{"compound": "MgNa₂Se₄Sn", "space_group": "I-4, No. 82", "method": "PBEsol+SOC", "volume of the unit cell [Å³]": 458.6, "number of formula units Z": 2}